Formula & Space group & Case & Functional & Result & observed \\
\hline
monoclinic LuNbO$_{4}$ (lutetium orthoniobate) & C2/m & - & DFT (r2SCAN) & hole effective mass along [010] 3.2 m0; hole eff. mass (23° from [101]) 9.1 m0; hole eff. mass (12° from [10$\bar{1}$]) 28 m0 & - \\
cubic La2O3 & Ia-3 & (201) surface, ending in O (out of 3 O) over La, La, 2 O, 2 O (out of 3 O) and O, from the bulk band edges & DFT (r2SCAN) & surface electron affinity χ 0.71 eV & La2O3 (P-3m1): surface electron affinity = 1.9 eV \\